DFT results

At the r2SCAN meta-GGA level, PbCuDy (No. 194) shows a product of resistivity and electron mean free path along the least favourable axis of 43.0 ×10⁻¹⁶ Ω m².
At the MS0 level, GaAl<sub>3</sub>N<sub>4</sub> (No. 215) shows an energy of mixing ΔE<sub>mix</sub> (reference states: AlN and GaN, both in space group F-43m) of -1.984 meV per atom.
At the r2SCAN meta-GGA level, CsMn(SCN)3 (P21/c) shows a number of electrons in occupied 2p states per N atom of 3.8, a nitrogen 2p band centre (filled states only, valence band top at zero) of -4.47 eV, a number of electrons in occupied 3p states per S atom of 4.3 and a sulfur 3p band centre (filled states only, valence band top at zero) of -3.06 eV.
At the MACE-MPA-0 (machine-learned potential) level, Pd2CuSn4 (R-3m) (+1.6% biaxial strain in the (10-10) plane, other dimensions held) shows a lowest optical-branch frequency at the BZ center (negative for an imaginary mode) of 43.55 cm⁻¹.
At the r2SCAN+rVV10 level, AgAuCl6 (C2/m) shows a ΔH<sub>f</sub> of -0.43 eV per atom.
According to r2SCAN+rVV10 with HSE06 band edges, trigonal SnS<sub>2</sub> (0001)/trigonal BaSb<sub>2</sub>O<sub>6</sub> (11-20) has a valence-band offset (film minus the substrate) of 1.12 eV and a conduction-band offset (film minus the substrate) of -1.47 eV.
At the r2SCAN meta-GGA level, AuRhV<sub>3</sub> (No. 107) shows a mean atoms-in-molecules (AIM) basin volume for V of 11.5 Å^3, a mean atoms-in-molecules (AIM) basin volume for Rh of 17.0 Å^3 and a mean atoms-in-molecules (AIM) basin volume for Au of 19.5 Å^3.
At the r2SCAN+rVV10, against HSE06's band edges level, a zinc substitutional on silicon in CdAg<sub>2</sub>SiTeSe<sub>3</sub> (No. 8) shows an acceptor ionisation energy (E<sub>A</sub> − E<sub>V</sub>) of 0.03 eV and a distance of the deepest charge transition level from the closer band edge of 0.55 eV.